DFT results

Formula; Space group; Case; Method; Maximum first-shell Se–neighbour separation r_max [Å]; Perpendicular strain ε_⊥ along the (001) normal [%]
S3 Se1 Sn1 V1; Ima2; +1% isotropic strain within the (001) plane; PBEsol; 2.903; -0.451